Simulation summary

Crystal	Space group	Method	Remark	Magnetic moment [μB per formula unit]
CrAgKO4	No. 74	r²SCAN+U	-	0.00
TiK2Cl4	No. 55	r²SCAN+U	-	0.00
MnNa2Cl6	No. 148	r²SCAN+rVV10	-	3.00
HfTiMnRu	P4mm	r²SCAN	another spin order may be lower	0.66
CdBi2O4	No. 13	r²SCAN	-	0.00
NiCuZn	Pmm2	r²SCAN	-	0.00
TaNiCo2	P4/mmm	AM05	-	0.58
W2CoLa2Sr2O12	No. 166	r²SCAN+U	the magnetic order is undecided	3.00